Ag2CuIn (P4/mmm) by PBEsol → volume of the unit cell (4 atoms) 65.77 Å³
MgRh2V (#225) by PBEsol → volume of the unit cell (Z = 4) 220.4 Å³, volume per atom 13.78 Å³
AsCoNi (#216) by r²SCAN → volume of the unit cell (Z = 4) 157.6 Å³, volume per atom 13.13 Å³
CsTlO2 (R-3m) by r²SCAN → volume of the unit cell (hexagonal axes, Z = 3) 219.7 Å³
Li2CdGe3 (I-42d) by r²SCAN → volume of the unit cell (24 atoms) 457.9 Å³
Rb2PdI6 (rubidium hexaiodopalladate(IV)) (#87) by HSEsol → volume of the unit cell 684.9 Å³, number of atoms in the cell 18
Pd4Pt4V (#139) by r²SCAN → volume of the unit cell 266.4 Å³, number of formula units Z 2, volume per atom 14.80 Å³
GaIn2N5Sc2 (#12) by PET-OMAD-S (machine-learned potential) → volume of the unit cell (20 atoms) 228.2 Å³
Fe5Ir (Amm2) by PBEsol (remark: doubtful) → volume of the unit cell (Z = 2) 129.3 Å³
hcp elemental cadmium (#194) by PBEsol → volume of the unit cell 41.92 Å³, number of atoms in the cell 2
HfCoCuGa (F-43m) by r²SCAN → volume of the unit cell 227.2 Å³, number of atoms in the cell 16
BiAs2PSe2Te4 (Pm) by rev-vdW-DF2 → volume of the unit cell (Z = 2) 551.5 Å³